Within r2SCAN, the (10-10) surface of YSc6Zr (P-6m2) (ending in ScZr over 2 Sc and, on the other side, ending in YSc over 2 Sc) is found to have a mean surface energy of 1.33 J/m² and a mean tensile surface stress averaged over directions of 0.8 N/m.

Within r2SCAN+rVV10, the Zr₄SrSe₈(0001) surface (R-3m) (Sr termination above 4 Se and, on the other side, 4 Se termination above 4 Zr) is found to have a mean surface energy of 0.48 J/m² and a mean tensile surface stress averaged over directions of 0.0 N/m.

the Ir₃Co(0 0 1) surface (I4/mmm) (2 Ir termination above CoIr and, on the other side, CoIr termination above 2 Ir) was studied in r2SCAN, where its mean surface energy equals 3.10 J/m² and its mean tensile surface stress averaged over directions equals 3.8 N/m.

the ordered Ga₀.₇₅Al₀.₂₅N(0 1 1) surface (Pm) (Ga₂N₂ termination above GaAlN₂ and, on the other side, GaAlN₂ termination above Ga₂N₂) was studied in r2SCAN, where its mean surface energy equals 1.99 J/m², its filled surface states above valence top equals 0.15 eV, its empty surface states below conduction bottom equals 0.36 eV and its mean tensile surface stress averaged over directions equals -1.5 N/m.

Within r2SCAN, the IrEuSi₃(0 0 1) surface (I4mm) (a half layer of Eu termination above Ir and, on the other side, a half layer of Eu termination above Si) is found to have a mean surface energy of 1.75 J/m² and a mean tensile surface stress averaged over directions of 1.0 N/m.

the L12 Pt₃Zr(1 1 0) surface (Pm-3m) (ZrPt termination above 2 Pt and, on the other side, 2 Pt termination above ZrPt) was studied in r2SCAN, where its mean surface energy equals 2.37 J/m² and its mean tensile surface stress averaged over directions equals 0.9 N/m.

The (10-10) surface of La5Ge3 (P63/mcm) (ending in LaGe over La and, on the other side, ending in La over La and Ge) was studied in r2SCAN, where its mean surface energy equals 0.89 J/m² and its mean tensile surface stress averaged over directions equals 1.0 N/m.

Within r2SCAN, the WMn₂Sr₃O₉(0001) surface (P-3m1) (a half layer of Mn termination above SrO₃ and, on the other side, a half layer of Mn termination above Sr) is found to have a mean surface energy of 1.41 J/m² and a mean tensile surface stress averaged over directions of -0.1 N/m.

the Sn₂GaInBa₃(0 1 1) surface (Imm2) (Ba termination above Ba and Sn and, on the other side, Ba termination above Sn and In) was studied in r2SCAN, where its mean surface energy equals 0.72 J/m² and its mean tensile surface stress averaged over directions equals 0.3 N/m.

Within r2SCAN, the InRu₄Zr₃(10-11) surface (R-3m) (Ru termination above Zr, Ru, Zr, Ru and Zr and, on the other side, In termination above Ru) is found to have a mean surface energy of 2.37 J/m² and a mean tensile surface stress averaged over directions of 2.1 N/m.

The (110) surface of Ag3Sn2Ge3P6 (I-43m) (ending in half a plane of Ag over Ge2P3 and, on the other side, ending in half a plane of Ag over Ag2Sn2P2) was studied in r2SCAN, where its mean surface energy equals 0.82 J/m² and its mean tensile surface stress averaged over directions equals 0.9 N/m.

Within r2SCAN, the BaSi₇P₁₀(0 1 -1) surface (P1) (P termination above Si and P and, on the other side, P termination above Si) is found to have a mean surface energy of 0.78 J/m², an empty surface states below conduction bottom of 0.28 eV and a mean tensile surface stress averaged over directions of 0.4 N/m.

the NiSi₃P₄(0 0 1) surface (I-42m) (a half layer of NiSi termination above 2 P) was studied in r2SCAN, where its mean surface energy equals 1.08 J/m², its empty surface states below conduction bottom equals 0.32 eV and its mean tensile surface stress averaged over directions equals 1.8 N/m.

the tricobalt boride(0 1 0) surface (Pnma) (a half layer of Co termination above Co and, on the other side, a half layer of Co termination above CoB) was studied in r2SCAN, where its mean surface energy equals 2.87 J/m² and its mean tensile surface stress averaged over directions equals 1.7 N/m.

Within r2SCAN, the LiBS₂O₈(0 1 0) surface (Pc) (a half layer of O termination above O, O, LiO, S, S, B, O, O, O, O, O, O, O, O, B, S, S, LiO, O, O, 2 O and O and, on the other side, a half layer of O termination above O, O, O, S, B, Li, O, S, 2 O, O, O, 2 O, S, O, Li, B, S, O, O, O, 2 O and O) is found to have a mean surface energy of 0.39 J/m², a filled surface states above valence top of 1.39 eV and a mean tensile surface stress averaged over directions of 0.3 N/m.

Within r2SCAN, the ordered Ge₀.₃₁₂₅Si₀.₆₈₇₅(0 1 0) surface (P1) (Ge termination above Ge, Si and Si and, on the other side, Si termination above Ge, Si, Si and Ge) is found to have a mean surface energy of 1.52 J/m² and a mean tensile surface stress averaged over directions of 1.6 N/m.

The (10-11) surface of Ca10Pt7Si3 (P63/mcm) (ending in Ca over Pt, Ca, Ca and Ca and, on the other side, ending in CaPt over Ca, PtSi, Pt, Ca and Ca) was studied in r2SCAN, where its mean surface energy equals 1.08 J/m² and its mean tensile surface stress averaged over directions equals 0.6 N/m.

the SnCrCuS₄(0 0 1) surface (Imma) (2 S termination above 2 Sn and, on the other side, Cu termination above Cr₂S₄) was studied in r2SCAN, where its mean surface energy equals 0.64 J/m², its filled surface states above valence top equals 0.38 eV and its mean tensile surface stress averaged over directions equals 0.6 N/m.

Within r2SCAN, the Ga₃PtY₄(0 0 1) surface (Imm2) (Y termination above Ga) is found to have a mean surface energy of 0.89 J/m² and a mean tensile surface stress averaged over directions of 0.8 N/m.

the Pd₃SrBa₇(1 1 0) surface (Cm) (Pd termination above BaSr and, on the other side, 2 Ba termination above 2 Ba and 2 Pd) was studied in r2SCAN+rVV10, where its mean surface energy equals 0.48 J/m² and its mean tensile surface stress averaged over directions equals 0.0 N/m.

the Cu₃NiMg₂(10-11) surface (R-3m) (Mg termination above Cu and, on the other side, NiCu₂ termination above Mg) was studied in r2SCAN, where its mean surface energy equals 1.53 J/m² and its mean tensile surface stress averaged over directions equals 0.8 N/m.

the In₃Ir₂TiHf₂(0 1 1) surface (Amm2) (HfIn termination above In and, on the other side, In termination above Ir and Hf) was studied in r2SCAN, where its mean surface energy equals 1.66 J/m² and its mean tensile surface stress averaged over directions equals 1.7 N/m.